Simulation summary

r²SCAN run on LiCuAg3Zn4 (Imm2, no. 44), (010)-plane biaxial strain: +0.5% finished: longest distance from Li to its first shell of neighbours = 2.823 Å, strain normal to the (010) plane = -0.394 %